DFT-PBEsol run on CsLuTe2 (P63/mmc), (11-20) surface, 8.8 Å film finished: CBM depth below vacuum = 2.58 eV
hybrid DFT (HSE06) run on Ba2CaCu2HgO6 (P4/mmm), (001) surface, ending in O over Ba, from the bulk band edges finished: CBM depth below vacuum = 2.21 eV
DFT (r2SCAN) run on (010) Sr₃Ga₃N₅ surface (P1̄), N-terminated, with Sr beneath, from the bulk band edges finished: CBM depth below vacuum = 1.48 eV
DFT (r2SCAN) run on (310) filled skutterudite UFe₄P₁₂ surface, P-terminated, with 2 P, 2 Fe (out of UFe₂), 2 P, P and P beneath, from the bulk band edges finished: CBM depth below vacuum = 4.77 eV
DFT (r2SCAN) run on (001) La₃BiO₇ surface (Cmcm), terminated by 2 O, with LaBi beneath, from the bulk band edges finished: CBM depth below vacuum = 4.04 eV
hybrid DFT (HSE06) run on Na₂UO₂(BO₃) (Cmcm), (100) surface, NaO-terminated, with UO₃B beneath, from the bulk band edges finished: CBM depth below vacuum = 1.58 eV
hybrid DFT (HSE06) run on (112̄0) Na₃LaCl₆ surface (R3̄), 14.0 Å thin film finished: CBM depth below vacuum = 2.09 eV
hybrid DFT (HSE06) run on (102̄) PrSc₃(BO₃)₄ surface (C2/c), terminated by half a layer of B₄O₁₂, with PrSc₃ beneath, from the bulk band edges (remark: 4f levels left out) finished: CBM depth below vacuum = 2.21 eV